DFT results

* AgCu₃Mn₄O₁₂ (space group No. 204): r²SCAN+U real part ε1 of the complex permittivity for 633 nm light 8.9, optical dielectric constant (imaginary part, 633 nm) 4.5
* BaIr₂Zn₃ (space group No. 63): r2SCAN meta-GGA real part ε1 of the complex permittivity for 633 nm light -3.6, optical dielectric constant (imaginary part, 633 nm) 14
* LaPd2Pt3 (space group P6/mmm): r2SCAN meta-GGA real part ε1 of the complex permittivity for 633 nm light -7.9, optical dielectric constant (imaginary part, 633 nm) 27
* Zr2IrGe2 (space group P4/mbm): r2SCAN meta-GGA real part ε1 of the complex permittivity for 633 nm light 11, optical dielectric constant (imaginary part, 633 nm) 20
* Fe₄NiPt₄ (space group No. 139): r2SCAN meta-GGA real part ε1 of the complex permittivity for 633 nm light -2.7, optical dielectric constant (imaginary part, 633 nm) 27
* dhcp FeH (space group P63/mmc): r2SCAN meta-GGA real part ε1 of the complex permittivity for 633 nm light 0.23, optical dielectric constant (imaginary part, 633 nm) 18
* La₂Si₂I (space group No. 74): r²SCAN+rVV10 real part ε1 of the complex permittivity for 633 nm light 2.8, optical dielectric constant (imaginary part, 633 nm) 14
* Y₆AsTe₅ (space group No. 12): r²SCAN+rVV10 real part ε1 of the complex permittivity for 633 nm light -0.03, optical dielectric constant (imaginary part, 633 nm) 3.6